DFT results

formula & space group & case & method & calculated band gap [eV] \\
\hline
Hf$_4$C$_3$N & Cmmm & - & LDA & 0.00 \\
NaSrVO$_4$ & P2$_1$/c & - & r2SCAN & 4.20 \\
AgPtSe$_2$ & C2/m & - & r2SCAN+rVV10 & 0.00 \\
Zn$_2$AgLiF$_6$ & C2/c & - & HSE06 & 3.99 \\
Ba$_8$In$_8$O$_{19}$ & Cm & - & HSE06 & 2.51 \\
Y4SnTe2Se & P2/m & - & r2SCAN+rVV10 & 0.00 \\
Nb$_2$FeSi$_3$ & P6$_3$/mmc & - & HSE06 & 0.00 \\
Ba2LaNbO6 & C2/m & - & r2SCANh & 4.44 \\
Y$_3$Sc$_2$InN$_6$ & C2/m & - & TPSSh & 1.35 \\
Ca$_5$PbBr$_{12}$ & C2/m & - & HSE06 & 4.75 \\
Mn2CoAl & F-43m & +3% biaxial strain in the (110) plane & r2SCAN & 0.00 \\
BAs0.923N0.077 & F-43m & random alloy & HSE06 & 1.46 \\
V3Se4 & C2/m & - & r2SCAN & 0.00 \\
CdZr$_3$N & Pmmm & in the MgZr$_3$N lattice & r2SCAN+rVV10 & 0.00 \\
Cu$_2$SiS$_2$Te & Imm2 & in the Cu$_2$GeS$_2$Te lattice & GW (G0W0@HSE06) & 1.45 \\
Ti$_5$Sn$_3$Se & P6$_3$/mcm & - & r2SCAN & 0.00 \\